DFT results

r2SCAN+rVV10 gives sodium magnesium nickel oxide (Na₂MgNi₆O₁₄) (space group C2) a G of 36.4 GPa and a Young's modulus of elasticity of 95.6 GPa.

PBE gives B₄GeHf₃ (space group P6̄m2) a G of 150.6 GPa and a Young's modulus of elasticity of 359 GPa.

r2SCAN gives Ti2OsIr5B (space group P4/nmm) a G of 176 GPa and a Young's modulus of elasticity of 446 GPa.

r2SCAN gives scandium beryllium aluminum silicide (Sc₃BeAl₃Si₂) (space group P6̄2m) a G of 78 GPa and a Young's modulus of elasticity of 186 GPa.

r2SCAN gives intermetallic Ti₃Sn (space group Pm3̄n) (NSP calculation) a G of 33 GPa and a Young's modulus of elasticity of 90 GPa.

r2SCAN+rVV10 predicts that copper gold indium selenide (CuAuIn₂Se₄) (space group P4̄2m) has a G of 12 GPa and a Young's modulus of elasticity of 33 GPa.

r2SCAN predicts that yttrium rhodium silicide (YRh₂Si₂) (space group I4/mmm) has a G of 96 GPa and a Young's modulus of elasticity of 241 GPa.

r2SCAN gives sodium nickel phosphide (NaNi₂P) (space group P6₃/mmc) a G of 32 GPa and a Young's modulus of elasticity of 83 GPa.

r2SCAN predicts that europium scandium rhenium hydride (EuScReH₆) (space group F4̄3m) has a G of 31 GPa and a Young's modulus of elasticity of 82 GPa.

r2SCAN gives intermetallic ZrPdCuIn (space group F4̄3m) a G of 44 GPa and a Young's modulus of elasticity of 119 GPa.

In the lab, CuTi (amorphous) shows a Young's modulus of 100 GPa. r2SCAN predicts that gamma-CuTi (space group P4/nmm) has a G of 67 GPa and a Young's modulus of elasticity of 174 GPa.